{"formula": "Au2In2TeSe3", "sg": "P1", "xc": "r2SCAN-L", "cell volume V (8 atoms) [Å³]": 234.0}
{"formula": "sodium thallium cadmium selenide (NaTlCdSe2)", "sg": "C2/m", "xc": "PET-OMAD-S (machine-learned potential)", "cell volume V [Å³]": 549.3, "number of atoms in the cell": 20}
{"formula": "Hf3TiCN3", "sg": "Pm-3m", "xc": "LDA", "cell volume V [Å³]": 87.70, "number of formula units Z": 1}
{"formula": "Ta2Os intermetallic", "sg": "P-3m1", "xc": "r2SCAN", "cell volume V (3 atoms) [Å³]": 49.51}
{"formula": "indium tantalum oxide (InTaO4)", "sg": "P21/c", "xc": "SevenNet-0 (machine-learned potential)", "cell volume V (24 atoms) [Å³]": 301.6}
{"formula": "lithium magnesium aluminum silicide (Li4Mg2AlSi)", "sg": "R-3m", "xc": "r2SCAN", "cell volume V (hexagonal axes, 24 atoms) [Å³]": 411.8}
{"formula": "RhPt intermetallic", "sg": "R-3m", "xc": "r2SCAN", "cell volume V (hexagonal axes, 6 atoms) [Å³]": 87.06, "volume per atom [Å³]": 14.51}
{"formula": "Ta4AuIn3 intermetallic", "sg": "P4/mmm", "xc": "optB88-vdW", "cell volume V [Å³]": 153.0, "number of formula units Z": 1}
{"formula": "Ca2CdSnCl8", "sg": "P4mm", "xc": "PBE+D3(BJ)", "cell volume V (12 atoms) [Å³]": 326.8}
{"formula": "Li3InCo2O6", "sg": "C2/m", "xc": "PBEsol", "cell volume V [Å³]": 213.9, "number of formula units Z": 2}
{"formula": "KLiU2S4", "sg": "Cmcm", "xc": "r2SCAN", "cell volume V [Å³]": 789.4, "number of atoms in the cell": 32}
{"formula": "TaMo8 intermetallic", "sg": "I4/mmm", "xc": "r2SCAN", "cell volume V [Å³]": 285.6, "number of atoms in the cell": 18}
{"formula": "ZrBi intermetallic", "sg": "P4/nmm", "xc": "r2SCAN", "cell volume V (4 atoms) [Å³]": 103.5}
{"formula": "Rb3Sc2AlSb3H3", "sg": "R3", "xc": "HISS+SOC", "cell volume V (hexagonal axes, Z = 3) [Å³]": 1080}
{"formula": "CsKLiCuTe2", "sg": "P-4m2", "xc": "HSEsol", "cell volume V (12 atoms) [Å³]": 356.0}
{"formula": "BaSrAg intermetallic", "sg": "I4mm", "xc": "PET-MAD-S 1.6 (machine-learned potential)", "cell volume V (6 atoms) [Å³]": 242.5}